{"formula": "Pt₃V", "sg": "Pm-3m", "xc": "DFT (PBEsol)", "volume of the conventional unit cell [Å³]": 57.94, "number of atoms in the cell": 4}
{"formula": "NaCaBi", "sg": "F-43m", "xc": "r2SCAN meta-GGA", "unit cell volume [Å³]": 418.8, "number of atoms in the cell": 12, "volume per atom [Å³]": 34.90}
{"formula": "Mn₃NbHf₂", "sg": "R-3m", "xc": "optPBE-vdW", "volume of the unit cell (hexagonal axes) [Å³]": 282.5, "number of formula units Z": 3, "volume per atom [Å³]": 15.70}
{"formula": "Li₂HOI", "sg": "Pnma", "xc": "DFT (PBEsol)", "cell volume V [Å³]": 374.4, "number of atoms in the cell": 20, "volume per atom [Å³]": 18.72}
{"formula": "Zr6MnIn2", "sg": "P-62m", "xc": "r2SCAN meta-GGA", "unit cell volume (9 atoms) [Å³]": 194.4}
{"formula": "Ag₄AuBa₅", "sg": "P4/mmm", "xc": "DFT (PBEsol)", "unit-cell volume (Z = 1) [Å³]": 315.6}
{"formula": "SiGeO4", "sg": "P63mc", "xc": "SevenNet-0 (machine-learned potential)", "cell volume [Å³]": 229.6, "number of formula units Z": 2, "volume per atom [Å³]": 19.13}
{"formula": "Pb₂CaTeO₆", "sg": "Fm-3m", "xc": "MACE-MPA-0 (machine-learned potential)", "unit cell volume (Z = 4) [Å³]": 592.6}